Calculated properties

tetragonal Nb3Si2(100)/tetragonal AgInS2(110) / r2SCAN+rVV10 (remark: this method failed a lab check: work of separation) / work of interfacial separation 2.57 J/m²
fcc Rh(111)/cubic SrHg(111) / r2SCAN+rVV10 / work of interfacial separation 2.52 J/m² / shortest interatomic distance across the interface 2.69 Å / contact potential difference 2.25 eV